Simulation summary

* orthorhombic LuCuO3 [Pnma, No. 62]: DFT (r2SCAN) CV at 50 K 15.5 J/(mol K), CV at 100 K 40.0 J/(mol K), CV at 200 K 77.0 J/(mol K), CV at 298 K 97.0 J/(mol K), CV at 600 K 116.5 J/(mol K), CV at 1000 K 121.5 J/(mol K)
* tetragonal Ba5PtSe4 [I4/mmm, No. 139]: r2SCAN+rVV10 CV at 50 K 144 J/(mol K), CV at 100 K 213 J/(mol K), CV at 200 K 239 J/(mol K), CV at 298 K 245 J/(mol K), CV at 600 K 248 J/(mol K), CV at 1000 K 249 J/(mol K)
* orthorhombic potassium trithionate (K2S3O6) [Pnma, No. 62]: DFT (r2SCAN) CV at 50 K 69 J/(mol K), CV at 100 K 118 J/(mol K), CV at 200 K 168 J/(mol K), CV at 298 K 197 J/(mol K), CV at 600 K 242 J/(mol K), CV at 1000 K 261 J/(mol K)
* tetragonal BeZnGe2As4 [I-4, No. 82]: DFT (r2SCAN) CV at 50 K 46.4 J/(mol K), CV at 100 K 104.8 J/(mol K), CV at 200 K 159.2 J/(mol K), CV at 298 K 178.4 J/(mol K), CV at 600 K 193.6 J/(mol K), CV at 1000 K 197.6 J/(mol K)
* CaV(CO3)2 [R-3]: r2SCAN+U CV at 50 K 21 J/(mol K), CV at 100 K 68 J/(mol K), CV at 200 K 124 J/(mol K), CV at 298 K 155 J/(mol K), CV at 600 K 206 J/(mol K), CV at 1000 K 230 J/(mol K)
* La2InO2 [I4/mmm]: DFT (r2SCAN) CV at 50 K 42.0 J/(mol K), CV at 100 K 70.5 J/(mol K), CV at 200 K 100.5 J/(mol K), CV at 298 K 112.0 J/(mol K), CV at 600 K 121.0 J/(mol K), CV at 1000 K 123.5 J/(mol K)
* FeNi5 [Cmmm]: DFT (r2SCAN) CV at 50 K 19.2 J/(mol K), CV at 100 K 73.8 J/(mol K), CV at 200 K 123.0 J/(mol K), CV at 298 K 136.8 J/(mol K), CV at 600 K 146.4 J/(mol K), CV at 1000 K 148.2 J/(mol K)
* TiNiSb [F-43m]: DFT (r2SCAN) CV at 50 K 18.9 J/(mol K), CV at 100 K 46.8 J/(mol K), CV at 200 K 65.7 J/(mol K), CV at 298 K 70.5 J/(mol K), CV at 600 K 73.8 J/(mol K), CV at 1000 K 74.4 J/(mol K)